vanadium (No. 229), under biaxial strain of +2% in the (111) plane | DFT-LDA | mean density of states in a window of roughly ±0.2 eV centred on EF 1.717 states/eV per atom | avg. Fermi velocity vF 4.063 10⁵ m/s | strain energy per atom -2.299 meV/atom | mean in-plane stress σ∥ (positive = tensile) -1.067 GPa
Co2Ni3Ag (P4/mmm) | r2SCAN+SOC | mean density of states in a window of roughly ±0.2 eV centred on EF 0.837 states/eV per atom | maximum local spin moment 2.013 Bohr magnetons | largest single-atom μ_orb (magnitude) 0.080 Bohr magnetons
Pd6NiAl2 (No. 69) | GGA-PBEsol | mean density of states in a window of roughly ±0.2 eV centred on EF 0.592 states/eV per atom
Hf2NbC3 (No. 164), +1.6% uniaxial strain parallel to [0001] | GGA-PBEsol | mean density of states in a window of roughly ±0.2 eV centred on EF 0.269 states/eV per atom | strain energy per atom 4.365 meV/atom | uniaxial stress (+ tensile, − compressive) 7.131 GPa
Ni6SiGa (No. 123) | HISS (remark: doubtful: the average over energy may be far from the value at the Fermi level itself, and can even change the other way) | mean density of states in a window of roughly ±0.2 eV centred on EF 0.133 states/eV per atom
Ti3S2Se2Te2 (No. 156) | TASK | mean density of states in a window of roughly ±0.2 eV centred on EF 0.298 states/eV per atom
Zr3NbC2N2(11-20) surface (No. 166), film thickness 4.8 Å | GGA-PBEsol | mean density of states in a window of roughly ±0.2 eV centred on EF 0.514 states/eV per atom
FeAuZn (P4/nmm), (110) surface, 8.3 Å film | HSE12s | mean density of states in a window of roughly ±0.2 eV centred on EF 0.307 states/eV per atom | spin polarisation in the vicinity of the Fermi level -2.60 % | maximum local spin moment 3.402 Bohr magnetons
Ir3Si2 (No. 164) | GGA-PBEsol | mean density of states in a window of roughly ±0.2 eV centred on EF 0.203 states/eV per atom
Pt4CuAl3 (No. 123), using the Ni4CuAl3 cell parameters | r2SCAN+rVV10 | mean density of states in a window of roughly ±0.2 eV centred on EF 0.316 states/eV per atom
PtNO2F6 (No. 65) | revTPSS | mean density of states in a window of roughly ±0.2 eV centred on EF 0.626 states/eV per atom | spin polarisation in the vicinity of the Fermi level -84.30 % | maximum local spin moment 0.465 Bohr magnetons
Ru2Ni3Ag (P4/mmm) | r2SCAN meta-GGA | mean density of states in a window of roughly ±0.2 eV centred on EF 1.233 states/eV per atom
AuCu2In4 (No. 12) | HISS | mean density of states in a window of roughly ±0.2 eV centred on EF 0.310 states/eV per atom
Rh4Co (No. 12) | PBEsol+SOC | mean density of states in a window of roughly ±0.2 eV centred on EF 1.350 states/eV per atom | maximum local spin moment 1.580 Bohr magnetons | largest single-atom μ_orb (magnitude) 0.077 Bohr magnetons
B2 lead(II) selenide | HSE06 hybrid DFT (remark: doubtful) | mean density of states in a window of roughly ±0.2 eV centred on EF 0.212 states/eV per atom
Zr2TiC2(010) surface (No. 12), film thickness 7.0 Å | DFT-LDA | mean density of states in a window of roughly ±0.2 eV centred on EF 0.553 states/eV per atom
Pt3Ni (P4/mmm), +1.6% uniaxial strain along [001], other dimensions held | PBEsol+SOC | mean density of states in a window of roughly ±0.2 eV centred on EF 1.541 states/eV per atom | maximum local spin moment 0.657 Bohr magnetons | largest single-atom μ_orb (magnitude) 0.050 Bohr magnetons
Ta8W (No. 139) | mBEEF | mean density of states in a window of roughly ±0.2 eV centred on EF 1.215 states/eV per atom
Ta2V3Fe (No. 166) | DFT-LDA | mean density of states in a window of roughly ±0.2 eV centred on EF 0.896 states/eV per atom
MoCoNi2Si5 (Imm2) | r2SCAN meta-GGA | mean density of states in a window of roughly ±0.2 eV centred on EF 0.492 states/eV per atom
Cr2Pt6B(111) surface (No. 225), film thickness 13.8 Å | r2SCAN meta-GGA | mean density of states in a window of roughly ±0.2 eV centred on EF 0.901 states/eV per atom | spin polarisation in the vicinity of the Fermi level 45.96 % | maximum local spin moment 3.755 Bohr magnetons
arsenic pentaselenide (No. 12) | optB88-vdW | mean density of states in a window of roughly ±0.2 eV centred on EF 0.061 states/eV per atom
NbV2Ge6 (No. 21), under biaxial strain of -1.5% in the (010) plane | optB88-vdW | mean density of states in a window of roughly ±0.2 eV centred on EF 0.541 states/eV per atom
Fe3Co4Ge (P4/mmm) | HLE17 | mean density of states in a window of roughly ±0.2 eV centred on EF 0.489 states/eV per atom | spin polarisation in the vicinity of the Fermi level -44.66 % | maximum local spin moment 3.000 Bohr magnetons
LaRh2P2 (No. 139) | WC | mean density of states in a window of roughly ±0.2 eV centred on EF 0.756 states/eV per atom
ScCo2Ga2 (No. 139), using the YCo2Ga2 cell parameters | optB86b-vdW | mean density of states in a window of roughly ±0.2 eV centred on EF 0.633 states/eV per atom
YRuRh2C (No. 123) | GGA-PBEsol | mean density of states in a window of roughly ±0.2 eV centred on EF 0.629 states/eV per atom | isotropic shear modulus μ (Hill approximation) 104.1 GPa | polycrystalline Young's modulus (Hill) 271.1 GPa | second-order elastic constant C11 385.3 GPa | second-order elastic constant C12 138.4 GPa | second-order elastic constant C13 144.7 GPa
ruthenium metal, +1% uniaxial strain parallel to [1-100] | HSE06 hybrid DFT | mean density of states in a window of roughly ±0.2 eV centred on EF 0.628 states/eV per atom | avg. Fermi velocity vF 8.169 10⁵ m/s | strain energy per atom 2.522 meV/atom | uniaxial stress (+ tensile, − compressive) 5.884 GPa
Ag2Au3Zn (No. 123), using the Ag2Pd3Zn cell parameters | r2SCAN meta-GGA | mean density of states in a window of roughly ±0.2 eV centred on EF 0.262 states/eV per atom
oxygen (No. 139), under a pressure of 4 GPa, initially Fmmm | rev-vdW-DF2 (remark: doubtful: the cell's symmetry or starting geometry may have kept it from a lower structure) | mean density of states in a window of roughly ±0.2 eV centred on EF 0.380 states/eV per atom | avg. Fermi velocity vF 5.655 10⁵ m/s | enthalpy difference with respect to the I4/mmm structure 0.030 meV/atom
Cd2SnGeAs4 (No. 121), [110]–[001] shear strain: +3% | r2SCAN meta-GGA | mean density of states in a window of roughly ±0.2 eV centred on EF 0.070 states/eV per atom | strain energy per atom 2.646 meV/atom | τ_shear 1.048 GPa
SrTlO3 (No. 221), using the BaTlO3 cell parameters | r2SCAN meta-GGA | mean density of states in a window of roughly ±0.2 eV centred on EF 0.294 states/eV per atom | isotropic shear modulus μ (Hill approximation) 45.11 GPa | polycrystalline Young's modulus (Hill) 116.4 GPa | second-order elastic constant C11 179.1 GPa | second-order elastic constant C12 49.36 GPa | second-order elastic constant C44 35.25 GPa